Simulation summary

CaO4Sr3 (Cmmm), Li_Ca; r2SCAN with HSE06 band edges; N_unpaired (q = +2) 1; N_unpaired (q = +1) 0.00; N_unpaired (q = 0) 1; N_unpaired (q = -1) 0.00
CuGeSe7Y3 (P63), Y_Ge; r2SCAN with HSE06 band edges (remark: further charges may be stable); N_unpaired (q = 0) 1; N_unpaired (q = -1) 0.00
FeGa3 (P42/mnm), Si on Ga's site, site 8j at 0.34 0.34 0.26; r2SCAN with HSE06 band edges; N_unpaired (q = +1) 0.00; N_unpaired (q = 0) 1
rhombohedral Al4C3 (R-3m), interstitial Al; r2SCAN with HSE06 band edges (remark: further charges may be stable); N_unpaired (q = +3) 0.00; N_unpaired (q = +2) 1; N_unpaired (q = +1) 0.00
Mg2SeTe (Cm), F_Se, Wyckoff position 2a (0.93, 0, 0.29); r2SCAN+rVV10 with HSE06 band edges; N_unpaired (q = +1) 0.00; N_unpaired (q = 0) 1; N_unpaired (q = -1) 0.00
AlO6ScTe (P-31c), N_O; r2SCAN with HSE06 band edges; N_unpaired (q = +3) 0.00; N_unpaired (q = +2) 1; N_unpaired (q = +1) 0.00; N_unpaired (q = 0) 1; N_unpaired (q = -1) 0.00
MgO, Fe_i; r2SCAN with HSE06 band edges (remark: further charges may be stable); N_unpaired (q = +3) 5; N_unpaired (q = +2) 4; N_unpaired (q = +1) 3; N_unpaired (q = 0) 2
Cd5TeS4 (I-4m2), S on Cd's site, site 4e at 0 0 0.19; r2SCAN+rVV10 with HSE06 band edges; N_unpaired (q = +1) 1; N_unpaired (q = 0) 0.00; N_unpaired (q = -2) 0.00
AgCdCuSe4Sn (I-4), v_Cd; r2SCAN+rVV10 with HSE06 band edges (remark: further charges may be stable); N_unpaired (q = 0) 0.00; N_unpaired (q = -1) 1; N_unpaired (q = -2) 0.00
GeO6Se2 (Pa-3), O_i; r2SCAN with HSE06 band edges; N_unpaired (q = +1) 1; N_unpaired (q = 0) 0.00; N_unpaired (q = -2) 0.00
topaz-type Al2F2GeO4, N_O, on the 4c site with fractional coordinates (0.25, 0.25, 0.96); r2SCAN with HSE06 band edges (remark: further charges may be stable); N_unpaired (q = 0) 1; N_unpaired (q = -1) 0.00
scheelite-type BaO4W (I41/a), Cl_O; r2SCAN with HSE06 band edges; N_unpaired (q = +1) 0.00; N_unpaired (q = 0) 1; N_unpaired (q = -1) 0.00
BiI5Sr4 (C2/m), v_Bi; r2SCAN+rVV10 with HSE06 band edges (remark: further charges may be stable); N_unpaired (q = +2) 1; N_unpaired (q = +1) 0.00
Ta4Co5As5 (I-4), C on As's site, site 8g at 0.09 0.21 0.75; r2SCAN with HSE06 band edges; N_unpaired (q = 0) 1; N_unpaired (q = -1) 0.00
L-FOSb (Pnma), F_O; r2SCAN+rVV10 with HSE06 band edges; N_unpaired (q = +1) 0.00; N_unpaired (q = 0) 1; N_unpaired (q = -1) 0.00
CaZrSi2O7 (C2), Al on Si's site; r2SCAN with HSE06 band edges; N_unpaired (q = 0) 1; N_unpaired (q = -1) 0.00